| crystal | symmetry | theory | atomic volume [Å3/atom] |
|---|---|---|---|
| V<sub>2</sub>WSe<sub>4</sub>S<sub>2</sub> | P3m1 | r2SCAN+rVV10 | 20 |